First-principles data

When MnZn3 [I4/mmm] is calculated with r2SCAN, the net moment per formula unit is 0.00 μB.
We ran r2SCAN on NbGe2 [P6222] and found that its net moment per formula unit is 0.00 μB.
We ran PBEsol+SOC on NpAsS [P4/nmm] (remark: doubtful: differences from other cells or methods may come from unequal k-meshes, smearings or other settings; another spin order may be lower) and found that its net moment per formula unit is 3.09 μB.
When SrCa4Au2O8 [I4/mmm] is calculated with r2SCAN, the net moment per formula unit is 0.00 μB.